| Compound | Space group | Theory | Vibrational contribution to the entropy at 50 K [J/(mol K)] | Vibrational contribution to the entropy at 100 K [J/(mol K)] | Vibrational contribution to the entropy at 200 K [J/(mol K)] | Vibrational contribution to the entropy at 298 K [J/(mol K)] | Vibrational contribution to the entropy at 600 K [J/(mol K)] | Vibrational contribution to the entropy at 1000 K [J/(mol K)] |
|---|---|---|---|---|---|---|---|---|
| alpha-zinc pyrovanadate (Zn2V2O7) | C2/c, No. 15 | DFT-r2SCAN | 20 | 65 | 155 | 229 | 389 | 521 |